Q: What does DFT (PBEsol) give for cubic MnTe<sub>2</sub> (space group Pa-3)?
A: The unit-cell volume (12 atoms) is 247.2 Å³.